Calculated properties

1. Bi4PO4I (No. 12): PBEsol cell volume (20 atoms) 385.2 Å³
2. BeZnSe2 (No. 6): MACE-MPA-0 (machine-learned potential) cell volume 81.85 Å³, number of atoms in the cell 4
3. NaCl-type terbium nitride: r2SCAN cell volume 119.5 Å³, number of atoms in the cell 8, volume per atom 14.94 Å³
4. YAH (yttrium orthoaluminate): PBE cell volume (Z = 2) 120.8 Å³
5. HfGe2N4 (No. 122): PET-MAD-S 1.6 (machine-learned potential) cell volume 329.7 Å³, number of formula units Z 4, volume per atom 11.78 Å³
6. Mo2Ge3Si (No. 99): r2SCAN cell volume 87.72 Å³, number of formula units Z 1, volume per atom 14.62 Å³
7. TiSnO4 (No. 109): MACE-MPA-0+D3(BJ) (machine-learned potential) cell volume 274.6 Å³, number of atoms in the cell 24, volume per atom 11.44 Å³
8. Ga3AsSb2 (No. 119): r2SCAN cell volume (12 atoms) 321.0 Å³
9. In2SnS4 (No. 227): r2SCAN cell volume (56 atoms) 1438 Å³, volume per atom 25.68 Å³
10. Co2NiPd (No. 129): PBEsol cell volume 92.25 Å³, number of atoms in the cell 8
11. TiZrSnC (No. 186): TPSS cell volume (8 atoms) 131.2 Å³
12. CdCo6Ge6 (No. 191): MACE-MPA-0 (machine-learned potential) cell volume (13 atoms) 174.6 Å³, volume per atom 13.43 Å³
13. alpha-cesium tetraiodocadmate (No. 11): r2SCAN+rVV10 cell volume (14 atoms) 663.5 Å³
14. InTe (C2/m): PBE+D3(BJ) cell volume (Z = 4) 241.9 Å³, volume per atom 30.24 Å³
15. PaAs2 (No. 129): r2SCAN+rVV10 cell volume 129.6 Å³, number of formula units Z 2, volume per atom 21.60 Å³
16. Cu6InGe (No. 123): r2SCAN+rVV10 cell volume 103.3 Å³, number of atoms in the cell 8